First-principles data

NdAlBi₂ [P2₁/m] by r2SCAN+rVV10 (remark: 4f moments left out) → magnetic moment 0.00 μB/atom
Fe$_2$WTa$_3$ [P4/mmm, no. 123] by PBEsol → magnetic moment 0.22 μB/atom
MoLuRa$_2$O$_6$ [Immm, no. 71] by r2SCAN+U → magnetic moment 0.00 μB/atom
CaSr$_6$H$_{12}$ [R-3, no. 148] by r2SCAN → magnetic moment 0.07 μB/atom
PuMgCl$_6$ [C2/m, no. 12] by r2SCAN+rVV10 → magnetic moment 0.50 μB/atom
PtCoLaSi$_2$ [P4/nmm, no. 129] by BLYP → magnetic moment 0.10 μB/atom
V$_2$B [I4/mcm, no. 140] by r2SCAN → magnetic moment 0.00 μB/atom
V$_6$MgO$_{15}$ [Cm, no. 8] by r2SCAN+U → magnetic moment 0.09 μB/atom
AgNi$_3$N [Pm-3m, no. 221], (001) in-plane biaxial strain of +3% by LDA (VWN) → magnetic moment 0.00 μB/atom
PdHf$_3$Sb$_7$ [Pnma, no. 62] by r2SCAN → magnetic moment 0.00 μB/atom
Cr3Ti(PO4)6 [P1] by r2SCAN+U → magnetic moment 0.12 μB/atom
Ru$_2$BiO$_5$ [P2$_1$/m, no. 11] by r2SCAN+rVV10 → magnetic moment 0.00 μB/atom
LuRu3O9 [P21/m] by r2SCAN → magnetic moment 0.00 μB/atom
Fe$_2$LaSiP [I4mm, no. 107] by r2SCAN → magnetic moment 0.00 μB/atom
FeMo$_3$ [Cmmm, no. 65] by r2SCAN → magnetic moment 0.00 μB/atom
Th$_2$Rh$_2$O$_7$ [Fd-3m, no. 227] by r2SCAN+U → magnetic moment 0.00 μB/atom